Calculated properties

MoN [P63/mmc], dilute S solute
functional: r2SCAN
remark: it replaces N
ΔH_sol at saturation: 2.49 eV
solute relaxation volume: 8.9 Å³ per solute atom

δ-Ni2Si, zinc dissolved at low concentration
functional: r2SCAN
remark: it replaces Si
ΔH_sol at saturation: -0.11 eV
solute relaxation volume: 1.4 Å³ per solute atom

CoNiSi4 [P4/mmm], dilute C solute on Si's site
functional: r2SCAN
ΔH_sol at saturation: 4.33 eV

B1 CTa, nickel dissolved at low concentration
functional: r2SCAN
remark: it replaces C
ΔH_sol at saturation: 2.07 eV
solute relaxation volume: 7.1 Å³ per solute atom

AgAu2 [Immm], tin dissolved at low concentration
functional: r2SCAN
remark: it replaces Ag
ΔH_sol at saturation: 0.38 eV
solute relaxation volume: 5.3 Å³ per solute atom

alpha-MoSi2 [I4/mmm], antimony dissolved at low concentration
functional: r2SCAN
remark: it replaces Si
ΔH_sol at saturation: 1.76 eV
solute relaxation volume: 9.4 Å³ per solute atom

S2Ta3 [Aem2], dilute B on the S site (B(S))
functional: r2SCAN
ΔH_sol at saturation: 3.72 eV
solute relaxation volume: -3.0 Å³ per solute atom

YB4 [P4/mbm], dilute Hf solute on Y's site
functional: r2SCAN
ΔH_sol at saturation: 1.58 eV
solute relaxation volume: -5.2 Å³ per solute atom